{"formula": "beta-Ni2P2O7", "xc": "a learned potential, on slabs that it relaxed and DFT didn't", "area-weighted surface energy of the Wulff shape (MLIP-relaxed slabs, no DFT relaxation) [J m-2]": 0.84, "Wulff area fraction of the main facet family from slabs relaxed with a machine-learning potential but not with DFT [%]": 55, "flatness of the Wulff construction from slabs optimized with a machine-learned interatomic potential and not with DFT": 1.27, "elongation of the Wulff polyhedron based on surface slabs relaxed by a machine-learned force field instead of DFT": 1.367, "sphericity of the equilibrium crystal shape from slabs relaxed with a machine-learning potential rather than DFT": 0.88}